At the HSEsol level, K substituting for Rb (10-fold site) in Rb3As2 in C2/c (1 in 18) shows a DOS within ~0.4 eV of E_F of 0.720 states/eV per atom.

At the HSE level, ordered In₀.₅Ga₀.₂₅Al₀.₂₅As in No. 160 shows a calculated bandgap energy of 0.8 eV.

At the r²SCAN level, CaGeF₆ in No. 149 shows a rate of change of the band gap with pressure of 69.9 meV/GPa, a calculated bandgap volume deformation potential α_V of -3.08 eV, a calculated V(∂E_g^dir/∂V) of -3.18 eV and a bulk modulus under hydrostatic loading of 44.0 GPa.

At the HSE level, CoAgCu₆ in No. 25 shows a calculated bandgap energy of 0.0 eV.